Computed values

C11H15NO2 [P2_1, No. 4] by r2SCAN+rVV10 → elastic constant C44 9.9 GPa, elastic constant C55 5.7 GPa, elastic constant C66 3.0 GPa, elastic constant C15 2.6 GPa, elastic constant C25 1.5 GPa, elastic constant C35 -3.0 GPa
cubic GaAs(110)/tetragonal Ga2AsP(100) [zincblende (110)] heterointerface, coincidence cell 3 by r2SCAN+rVV10 (remark: this method missed its lab check) → valence band offset of GaAs with respect to Ga2AsP 0.13 eV, conduction band offset of GaAs with respect to Ga2AsP -0.33 eV
Mg3HfCu8 [P3m1, No. 156] by r2SCAN → net magnetization 0.0 μ_B/atom
Kr [P6_3/mmc, No. 194] by HSE06+BSE → Eb (lowest direct exciton) 2.010 eV, photon energy of the first optically allowed exciton resonance 6.637 eV, BSE refractive index at 589 nm 1.452 [experiment: Kr (solid, Fm-3m): exciton binding energy 1.53 eV (depends on the exciton model applied), refractive index 1.367 (at 589 nm, 67 K)]